{"compound": "InGa3O6", "space_group": "P-1", "system": "interstitial F", "method": "r²SCAN, against HSE06's band edges", "donor ionization energy [eV]": 1.98, "energy of the defect's acceptor level (E_VBM = 0) [eV]": 1.78, "min(E_T − E_V, E_C − E_T) for the deepest defect level [eV]": 1.78}
{"compound": "Sr2GaTaO6", "space_group": "I4/m", "system": "Na on Sr's site", "method": "r²SCAN, against HSE06's band edges", "donor ionization energy [eV]": 5.17, "dopant acceptor level above the VBM [eV]": 0.64, "min(E_T − E_V, E_C − E_T) for the deepest defect level [eV]": 0.64}
{"compound": "monoclinic Sm2MgPdO6", "space_group": "No. 14", "system": "nitrogen on the oxygen site", "method": "r²SCAN, against HSE06's band edges", "remark": "4f levels left out", "donor ionization energy [eV]": 2.15, "energy of the defect's acceptor level (E_VBM = 0) [eV]": 2.11, "min(E_T − E_V, E_C − E_T) for the deepest defect level [eV]": 1.31}
{"compound": "KSO2Br", "space_group": "Pmmn", "system": "Rh on S's site", "method": "r²SCAN+rVV10, against HSE06's band edges", "donor ionization energy [eV]": 1.60, "energy of the defect's acceptor level (E_VBM = 0) [eV]": 2.30, "min(E_T − E_V, E_C − E_T) for the deepest defect level [eV]": 1.09}